First-principles data

With r²SCAN+rVV10, we obtain for a HfO2(111) [Fm-3m]/Ge2Sb2Te5(0001) [P-3m1] stack a work of separation W_sep of 0.403 J m-2, a shortest nearest-neighbor distance across the interface of 2.91 angstrom and a dipole potential step across the interface of 0.283 eV.
Calculations on Cd2La (space group Fd-3m) with HSE06 hybrid DFT yield a softest optical mode frequency at q = 0 (negative if unstable) of 66.77 cm^-1.
Calculations on Al_i in Al4SrO7 (space group C2/c) with r²SCAN with HSE06 band edges (remark: further charges may be stable) yield an E_ZPL (hole capture, initial charge +1) of 3.22 eV, a Franck-Condon shift dFC for capture of a hole by a center of charge +1 of 1.72 eV, a mean phonon energy ħω for hole capture at q = +1 of 55 meV, a classical activation energy for non-radiative capture of a hole by the defect with charge +1 of 0.33 eV, an emission peak energy for radiative hole capture in charge state +1 of 1.50 eV and a 300 K emission peak width (FWHM) for capture of a VBM hole by the +1 charge state of 0.82 eV.
Calculations on Ga3Cd3As3SeS2 (space group Cm) with SevenNet-0 (machine-learned potential) yield a softest optical mode frequency at q = 0 (negative if unstable) of 45.87 cm^-1.
Calculations on InAg2 (space group Cmcm) with r2SCAN meta-GGA yield an optical absorption per unit volume of a small spherical particle in water between 400 and 700 nm of 13 μm²/μm³ and an optical absorption per unit volume of a small spherical particle in water between 700 and 1350 nm of 3.3 μm²/μm³.
With r2SCAN meta-GGA, we obtain for ordered Cd0.75Zn0.25O (space group P-43m) a √⟨u²⟩ per Cartesian component for Cd at 0 K of 0.043 angstrom, a √⟨u²⟩ per Cartesian component for Zn at 0 K of 0.045 angstrom and a √⟨u²⟩ per Cartesian component for O at 0 K of 0.058 angstrom.
With r2SCAN meta-GGA, we obtain for Ga2Cu2Y2La (space group R-3m) a Ga quadrupolar coupling magnitude of 19.9 MHz and a max. NQR freq. (Ga) of 9.94 MHz.
Calculations on Ga3Pt4PdCa2 (space group P-4m2) with r2SCAN meta-GGA yield an average Bader charge of Ca of 1.45 e, an average Bader charge of Pd of -0.31 e, an average Bader charge of Pt of -1.05 e and an average Bader charge of Ga of 0.53 e.
Calculations on B2 MgY with DFT-LDA yield a lattice constant a of 3.705 angstrom. In experiments on MgY (Pm-3m), a = 3.79 Å (CsCl type, 298 K).
Calculations on hole transport in ordered In0.5Ga0.5As (space group I-42d) with r²SCAN+SOC (remark: The undoped crystal's own electrons and holes change the coefficient by 10 μV/K or more up to 10¹⁸ per cm³ at 600 K and up to 10¹⁹ at 900 K, and the second set's often at heavier doping and lower temperature too. Those values, of which some even have their sign reversed, hang on the gap, and on giving electrons and holes the same relaxation time. r2SCAN usually makes a gap too narrow. HSE06 gives these bands a gap of 0.80 eV) yield a highest power factor normalised by the relaxation time at 300 K with a Seebeck coefficient of magnitude no less than 100 microvolts per K of 5.8 ×10¹⁰ W/(m K² s) and a highest power factor normalised by the relaxation time at 600 K with a Seebeck coefficient of magnitude no less than 100 microvolts per K of 27 ×10¹⁰ W/(m K² s).
Calculations on AlCo4 (space group I4/m) with r2SCAN meta-GGA yield a bulk modulus B of 183 GPa.
With vdW-DF-C09, we obtain for ordered Sn0.125Ge0.25Si0.625 (space group I-42m) a softest optical mode frequency at q = 0 (negative if unstable) of 84.20 cm^-1.